Simulation summary

## La3AuSnS7 (P63)
HSE06 results
theoretical least direct gap: 2.91 eV
theoretical band gap with spin-orbit coupling: 2.74 eV
theoretical least direct gap with spin-orbit coupling: 2.85 eV

## BaAg5S4 (P-1)
r2SCAN+rVV10 results
field gradient Vzz (Ba): -4.99 ×10²¹ V/m²
field gradient's asymmetry (Ba): 0.35
quadrupole coupling size (Ba): 28.5 MHz
highest NQR line (Ba): 14.5 MHz